Computed values

PET-OMAD-S (machine-learned potential) run on Ge2Sn [P-3m1, No. 164] finished: volume of the unit cell = 159.8 Å³, number of atoms in the cell = 6, volume per atom = 26.64 Å³
HSEsol run on KAgBiCl5 [C2/c, No. 15] finished: unit cell volume = 989.8 Å³, number of atoms in the cell = 32
HSE06 run on Ti2AlN MAX phase finished: unit cell volume (Z = 2) = 103.2 Å³
PBE run on α-Ga2O3 [R-3c, No. 167] finished: conventional cell volume (hexagonal axes, Z = 6) = 301.4 Å³
r²SCAN run on SrRhP [P63/mmc, No. 194] finished: cell volume V = 128.8 Å³, number of atoms in the cell = 6, volume per atom = 21.46 Å³
LDA+U run on Heusler YCu2In finished: cell volume V = 269.5 Å³, number of formula units Z = 4, volume per atom = 16.84 Å³
r2SCAN+SOC run on Hf4InPC2 [P-6m2, No. 187] finished: unit cell volume (8 atoms) = 131.0 Å³
PET-OMAD-S (machine-learned potential) run on Sn3Ge7C2 [Cm, No. 8] (remark: doubtful: it relaxed to a cell whose proportions differ from the given one's by over 8%) finished: volume of the conventional unit cell (24 atoms) = 489.3 Å³, volume per atom = 20.39 Å³
MACE-MPA-0 (machine-learned potential) run on cubic perovskite CaNbO3 finished: volume of the conventional unit cell = 65.85 Å³, number of atoms in the cell = 5
r²SCAN run on LaIrAl11 [C2/m, No. 12] finished: cell volume V (Z = 2) = 445.4 Å³, volume per atom = 17.13 Å³
r2SCAN+D3(BJ) run on TiSn3S2Se6 [Cm] finished: cell volume V = 591.6 Å³, number of formula units Z = 2
r2SCANh run on Ge3Si [P-4m2, No. 115] finished: conventional cell volume (4 atoms) = 87.52 Å³